DFT results

- cubic Sc-Fe-Sn compound Sc3FeSn (Pm-3m, No. 221): PBEsol V/N 21 Å3/atom
- monoclinic rubidium sodium titanium oxide (Rb3NaTiO4) (P21/c, No. 14), (10-1) facet, top layer Na, then Rb: r2SCAN outward relaxation of surface Na atoms relative to the slab center -0.33 Å